| formula | symmetry | method | electronic heat capacity coefficient γ [mJ/(mol K²)] |
|---|---|---|---|
| yttrium molybdenum antimonide Y₆MoSb₂ | P-62m, #189 | PBEsol+DMFT | 14.256 |